Calculated properties

| Formula | Symmetry | Case | Functional | Reflectance R at λ = 589 nm [%] | Refractive index at a wavelength of 589 nm | Extinction coefficient at 589 nm | Refractive index at a wavelength of 193 nm | Extinction coefficient at 193 nm |
|---|---|---|---|---|---|---|---|---|
| NiAu2 | Cmmm | Cmmm order | r2SCAN | 62.68 | 2.558 | 3.842 | 1.432 | 1.603 |
| Sc$_3$As$_2$Se | P$\bar{3}$m1 | +1.5% [11$\bar{2}$0] uniaxial strain, lateral dimensions fixed | PBEsol | 35.91 | 3.292 | 1.458 | 1.795 | 2.042 |
| YAgO3 | R-3c | - | LDA | 22.68 | 2.109 | 1.116 | 2.094 | 1.331 |
| Cd$_3$PbS$_3$Se | P4/mmm | - | TM | 37.66 | 3.957 | 0.906 | 1.386 | 1.760 |